Crystal & Symmetry & Theory & Volume-normalized absorption cross section of a small nanosphere in water (400–700 nm) [μm²/μm³] & Volume-normalized absorption cross section of a small nanosphere in water (700–1350 nm) [μm²/μm³] \\
\hline
BaZn$_{2}$In & R3m & r2SCAN meta-GGA & 17 & 7.4 \\
Pd$_{5}$Ga$_{3}$ & Cmmm & r2SCAN meta-GGA & 18 & 4.9 \\
La3HfAs4 & Cmmm & r2SCAN+rVV10 & 11 & 4.5 \\
Yb$_{2}$Pt & Pnma & r2SCAN meta-GGA & 24 & 5.6 \\